W5Nb3 [R32] | GGA-PBEsol | lowest optical phonon at the zone centre (negative if imaginary) 106.0 cm⁻¹ | resistivity from phonons at 300 K (in the basal plane) 49.02 μΩ cm | resistivity from phonons at 300 K (along c) 47.65 μΩ cm | electron-phonon coupling constant λ 0.616 | electrons' mean free path at 300 K 2.967 nm
L10 FeNi | r²SCAN | lowest optical phonon at the zone centre (negative if imaginary) 211.6 cm⁻¹
SrHgO2 [R-3m] | r²SCAN | lowest optical phonon at the zone centre (negative if imaginary) 91.96 cm⁻¹
LuPd3 [Pm-3m] | PET-OMat-S (machine-learned potential) | lowest optical phonon at the zone centre (negative if imaginary) 106.6 cm⁻¹